1. tetragonal Cs₂MgH₄ (space group I4/mmm), [100] axis strained uniaxially by +0.8%: hybrid DFT (HSE06) lowest ω_opt(Γ) (< 0 if imaginary) 60.27 cm^-1
2. cubic CoCuSb (space group F4̄3m): optPBE-vdW lowest ω_opt(Γ) (< 0 if imaginary) 147.6 cm^-1